DFT results

We ran r2SCAN+rVV10 on AgAu (R-3m, #166) (remark: 51% if the elements aren't told apart) and found that its area fraction of the dominant facet family in the Wulff shape is 34 %.